ZnInGa (space group C2/m) | PET-OMAD-S (machine-learned potential) | unit-cell volume (12 atoms): 232.8 Å³ | volume per atom: 19.40 Å³
InAl3O6 (space group No. 12) | MACE-MPA-0 (machine-learned potential) | unit-cell volume: 221.5 Å³ | number of formula units Z: 2 | volume per atom: 11.07 Å³
orthorhombic perovskite RbNbO3 | r²SCAN | unit-cell volume: 137.9 Å³ | number of atoms in the cell: 10
Y2Ag4In3 (space group No. 164) | r²SCAN | unit-cell volume: 194.5 Å³ | number of atoms in the cell: 9
ThPt2 (space group No. 139) | r²SCAN | unit-cell volume: 252.7 Å³ | number of formula units Z: 4 | volume per atom: 21.06 Å³
RhCu2Al3 (space group No. 65) | SCAN+rVV10 | unit-cell volume (12 atoms): 152.6 Å³
Rb2PdPtO4 (space group No. 1) | SevenNet-0 (machine-learned potential) | unit-cell volume: 541.7 Å³ | number of atoms in the cell: 24
CaGa2Te4 (space group No. 66) | PET-OMat-S (machine-learned potential) | unit-cell volume (Z = 4): 903.6 Å³